DFT results

With r²SCAN+U, we obtain for the silver nickel fluoride Ag<sub>7</sub>NiF<sub>12</sub> (R-3, No. 148) a formation energy of -1.33 eV per atom.
Calculations on low-pressure Mg<sub>3</sub>BN<sub>3</sub> with evGW0 from r²SCAN yield a least direct gap by evGW0 of 3.51 eV.
Calculations on As2 Si1 Te4 (R-3m, No. 166) with r²SCAN+rVV10 yield a nearest neighbours (As–Te) of 2.83 Å and a nearest neighbours (Si–Te) of 2.86 Å.
Calculations on HgAuBi2As2 (Pm) with AM05 (remark: doubtful) yield a density of states within about 0.2 eV of the Fermi level of 0.378 states/eV per atom.
With r²SCAN+rVV10, we obtain for the rubidium aluminum selenide RbAlSe<sub>2</sub> (Fddd, No. 70) a mean phonon frequency (Rb) of 60 cm-1, a mean phonon frequency (Al) of 323 cm-1 and a mean phonon frequency (Se) of 129 cm-1.
Calculations on Cl4 La3 Np1 O4 (P4mm, No. 99) with r²SCAN+U yield a site moments (Np) of 3.42 μB.
With HSE06, we obtain for NbV3(PO4)6 (P1) a sizes of the largest moments within atomic spheres (V) of 0.79 μB.
With MPB, on r²SCAN+rVV10 with the gap of HSE06, we obtain for MgCd2Se3 (Imm2) a least pitch of two waveguides at 633 nm of 731 nm.